Computed values

## AlInP2(001) (P-4m2) [zincblende (100)]/CuBr(100) (F-43m) interface, lattice match 2
r2SCAN+rVV10 results
shortest distance across: 2.16 Å